Calculated properties

r2SCAN+rVV10 gives La4Te3 in I-43d a magnetic moment of 0.00 μB per formula unit.